Calculated properties

r²SCAN predicts that MgGa2SnN4 (space group I-42m) has a highest linear electro-optical (Pockels) coefficient of 0.37 pm/V, a largest product of the cubed refractive index and the Pockels coefficient of 5.02 pm/V and a largest electro-optic n³r normalised to the permittivity along the field of 0.50 pm/V.
r2SCAN with spin–orbit coupling gives CaP4O11 (space group Cmce) a spin splitting of the valence band of 0.00 meV, a valence-band spin-splitting constant of 0.00 eV Å, a conduction-band spin splitting of 0.00 meV and a spin-splitting strength α in the conduction band of 0.00 eV Å.